DFT results

Holes in MgB4 (Pnma) was studied in PBEsol on HSE06 bands (remark: Along at least one direction, the mobility isn't converged), where its effective DOS at 300 K equals 0.56 ×10¹⁹ per cm³, its model-predicted Seebeck coefficient α at a doping level of 1e18 cm⁻³ and T = 300 K equals 330 μV/K, its PF_max (model, 300 K) equals 9.2 μW/(cm K²), its ε∞ equals 10.8, its static dielectric constant ε0 equals 22.0 and its phonon cutoff energy equals 141 meV.